Calculated properties

DFT (r2SCAN) predicts that AgAl2 [P3m1] has a Re ε$_r$ at 633 nm wavelength of -29 and an ε$_2$ at 633 nm of 25.
DFT (r2SCAN) gives AuSc$_2$Si$_3$ [Fmmm] a Re ε$_r$ at 633 nm wavelength of 6.8 and an ε$_2$ at 633 nm of 23.
r2SCAN+rVV10 gives Sb$_5$Se$_5$S$_2$ [C2/m] a Re ε$_r$ at 633 nm wavelength of 8.6 and an ε$_2$ at 633 nm of 17.
DFT (r2SCAN) predicts that TaRhPd6 [I4/mmm] has a Re ε$_r$ at 633 nm wavelength of -7.6 and an ε$_2$ at 633 nm of 34.
DFT (r2SCAN) gives La2Pt3SnGe4 [P-4m2] a Re ε$_r$ at 633 nm wavelength of 2.1 and an ε$_2$ at 633 nm of 21.
DFT (r2SCAN) predicts that Mo$_5$Nb$_7$ [Cmmm] has a Re ε$_r$ at 633 nm wavelength of -3.2 and an ε$_2$ at 633 nm of 26.
DFT (r2SCAN) predicts that tetragonal GeAs has a Re ε$_r$ at 633 nm wavelength of 4.3 and an ε$_2$ at 633 nm of 23.
DFT (r2SCAN) predicts that NiS [P42/mnm] has a Re ε$_r$ at 633 nm wavelength of -13 and an ε$_2$ at 633 nm of 14.
DFT (r2SCAN) gives Zn$_2$PdZr [F-43m] a Re ε$_r$ at 633 nm wavelength of -1.8 and an ε$_2$ at 633 nm of 15.
DFT (r2SCAN) gives InPd$_5$Mg$_2$ [Pbam] a Re ε$_r$ at 633 nm wavelength of -11 and an ε$_2$ at 633 nm of 19.
DFT (r2SCAN) predicts that ReY$_2$C$_2$ [Pnma] has a Re ε$_r$ at 633 nm wavelength of 5.6 and an ε$_2$ at 633 nm of 13.
r2SCAN+rVV10 gives BiAuCa$_2$ [P4/mmm] a Re ε$_r$ at 633 nm wavelength of -8.2 and an ε$_2$ at 633 nm of 16.